First-principles data

[r2SCAN+U+rVV10] orthorhombic MgFeCrO4 [Imma, no. 74]: M_tot per f.u. = 2.00 μ_B
[DFT-r2SCAN] trigonal BaMg2MnH8 [P-3m1, no. 164]: total magnetization = 0.00 μB per formula unit
[DFT-PBE] orthorhombic IrCo3 [Cmmm, no. 65]: net moment per formula unit = 5.23 μB
[DFT-PBE] rhombohedral Tm3YO6 [R3, no. 146] (remark: 4f moments left out): net magnetic moment = 0.00 μB/formula unit
[DFT-r2SCAN] monoclinic Na2Cr2PuS6 [C2/m, no. 12]: magnetic moment per formula unit = 10.00 μB
[r2SCAN+U] tetragonal GdPuO4 [I41/amd, no. 141]: net moment per formula unit = 10.00 μB
[DFT-r2SCAN] orthorhombic BaScSnS [Cmcm, no. 63]: total spin moment = 0.00 μB per formula unit
[DFT-r2SCAN] FePSe [P21/c]: total magnetization = 0.00 μB per formula unit
[r2SCAN+rVV10] SrPd3H [Pm-3m]: magnetic moment = 0.00 μB/formula unit
[r2SCAN+rVV10] KHf3Sb2 [P4/mmm]: total spin moment per formula unit = 0.00 μB
[DFT-r2SCAN] monoclinic Ta2MoN [P21/m, no. 11]: M_tot per f.u. = 0.00 μ_B
[DFT-r2SCAN] ScSBr [Pmmn]: M_tot per f.u. = 0.00 μ_B
[DFT-r2SCAN] HfZr2Ga2 [P4/mbm] (remark: the magnetic order is undecided): total magnetic moment per formula unit = 1.06 μB
[DFT-r2SCAN] triclinic AuSc7Mo12O48 [P1, no. 1] (remark: the magnetic order is undecided): total magnetic moment per formula unit = 2.00 μB
[r2SCAN+rVV10] cubic Tl2SeCl6 [Fm-3m, no. 225]: total magnetic moment per formula unit = 0.00 μB
[r2SCANh] triclinic YMg7Al13C14 [P1, no. 1]: total magnetic moment per formula unit = 0.00 μB